DFT results

- indium monoantimonide-I (InSb): PET-OMAD-S (machine-learned potential) direction-averaged CLTE at 300 K 0.300 ×10⁻⁶ K⁻¹, Grüneisen constant γ at 300 K 0.036, heat capacity Cp at 300 K 48.34 J/(mol K), entropy at 298.15 K 87.60 J/(mol K); vs experiment: linear thermal expansion coefficient = 5.04 10⁻⁶/K (I, single crystal, 300 K), Grüneisen parameter = 0.56 (high-temperature value, thermal expansion), heat capacity = 49.6 J/(mol K) (300 K, listed as cv), standard entropy = 86.2 J/(mol K) (298.15 K)